Computed values

r2SCAN+D3(BJ) predicts that C14H18Au2Cl4N2 [No. 12] has a volume of the unit cell (Z = 2) of 880.6 Å³ and a volume per atom of 11.01 Å³.

SevenNet-l3i5 (machine-learned potential) predicts that AgSn4 [P-6m2] has a volume of the unit cell of 259.8 Å³, a number of atoms in the cell of 10 and a volume per atom of 25.98 Å³.

PBEsol predicts that BaMgTe4 (barium magnesium telluride) [No. 14] has a volume of the unit cell (Z = 2) of 432.9 Å³.

PBEsol predicts that Sc4PtAuAg6 [I4mm] has a volume of the unit cell of 427.0 Å³ and a number of formula units Z of 2.

PBEsol+SOC predicts that CaYCuAl intermetallic [No. 216] has a volume of the unit cell (16 atoms) of 357.7 Å³.

HSE06 predicts that HgCr2O4 (mercury chromite) [No. 227] has a volume of the unit cell of 651.3 Å³ and a number of formula units Z of 8.

WC predicts that Cs2AlF5 (cesium pentafluoroaluminate) [No. 123] has a volume of the unit cell (Z = 1) of 164.2 Å³.

HISS gives Au3Sn intermetallic [No. 59] a volume of the unit cell of 151.2 Å³, a number of formula units Z of 2 and a volume per atom of 18.90 Å³.

PBE gives TiNbS2 (titanium niobium sulfide) [No. 164] a volume of the unit cell (4 atoms) of 60.84 Å³.

r2SCAN predicts that CeIr2Si (cerium iridium silicide) [No. 141] has a volume of the unit cell of 587.8 Å³ and a number of atoms in the cell of 32.

r2SCAN predicts that Y2CS [P63/mmc] has a volume of the unit cell (Z = 2) of 153.8 Å³.

PBEsol gives Hf2ZrVN4 [Pmmm] (remark: doubtful: the run may have ended in a false, metastable or unconverged electronic or spin state) a volume of the unit cell of 86.57 Å³, a number of formula units Z of 1 and a volume per atom of 10.82 Å³.

r2SCAN+rVV10 gives CdS (cadmium sulphide) [No. 12] a volume of the unit cell (24 atoms) of 619.9 Å³.

SevenNet-l3i5 (machine-learned potential) predicts that MoRu6Co3 intermetallic [No. 156] has a volume of the unit cell of 133.9 Å³, a number of atoms in the cell of 10 and a volume per atom of 13.39 Å³.

r2SCAN+rVV10 gives WTe (tungsten telluride) [No. 176] a volume of the unit cell (Z = 6) of 327.4 Å³ and a volume per atom of 27.28 Å³.

r2SCAN gives ThAsN [No. 139] a volume of the unit cell of 253.3 Å³ and a number of formula units Z of 4.

r2SCAN predicts that TaWB2 (tantalum tungsten boride) [No. 38] has a volume of the unit cell (8 atoms) of 86.08 Å³ and a volume per atom of 10.76 Å³.

r2SCAN gives ThCr2Si2-type LaCo2P2 [I4/mmm] a volume of the unit cell of 159.5 Å³ and a number of atoms in the cell of 10.

r2SCAN+rVV10 gives Ca2TeSe [No. 59] a volume of the unit cell of 230.7 Å³ and a number of formula units Z of 2.

r2SCAN gives SnGe4S2Se3 [R3m] (remark: doubtful: it relaxed to a cell whose proportions differ from the given one's by over 8%) a volume of the unit cell (hexagonal axes, 30 atoms) of 711.6 Å³.

r2SCAN predicts that Ca3MgAg5La3 intermetallic [No. 44] has a volume of the unit cell (Z = 2) of 648.3 Å³ and a volume per atom of 27.01 Å³.

PBE predicts that Sr2Mn17C3 (strontium manganese carbide) [No. 166] has a volume of the unit cell (hexagonal axes) of 824.3 Å³, a number of formula units Z of 3 and a volume per atom of 12.49 Å³.

HSE06 gives TiZrTa2Ge2 (titanium zirconium tantalum germanide) [No. 107] a volume of the unit cell of 213.5 Å³, a number of atoms in the cell of 12 and a volume per atom of 17.79 Å³.

PET-MAD-S 1.6 (machine-learned potential) predicts that Na2N2Cl [No. 12] has a volume of the unit cell of 167.4 Å³ and a number of atoms in the cell of 10.

PBEsol gives PdNi3Si4 (palladium nickel silicide) [No. 6] a volume of the unit cell (Z = 1) of 100.2 Å³.

r2SCAN gives LaY4Ag intermetallic [No. 123] a volume of the unit cell of 184.1 Å³, a number of atoms in the cell of 6 and a volume per atom of 30.69 Å³.

PET-OMAD-S (machine-learned potential) predicts that In2AsP [No. 123] has a volume of the unit cell of 85.93 Å³, a number of atoms in the cell of 4 and a volume per atom of 21.48 Å³.

HSE06 predicts that CaRhSiN [No. 129] has a volume of the unit cell of 124.7 Å³, a number of atoms in the cell of 8 and a volume per atom of 15.59 Å³.

r2SCAN gives ScCoPt2 intermetallic [No. 123] a volume of the unit cell (4 atoms) of 60.01 Å³ and a volume per atom of 15.00 Å³.

r2SCAN+U+rVV10 predicts that TlNi2GeO3(AsO4) [P31c] has a volume of the unit cell (Z = 2) of 305.5 Å³.

r2SCAN predicts that Cu2CdZnO4 [Pm] has a volume of the unit cell of 100.7 Å³ and a number of formula units Z of 1.

HSE06 predicts that CoPt2AgAl4 intermetallic [No. 47] (remark: doubtful: it relaxed to a cell whose proportions differ from the given one's by over 8%) has a volume of the unit cell of 114.2 Å³ and a number of atoms in the cell of 8.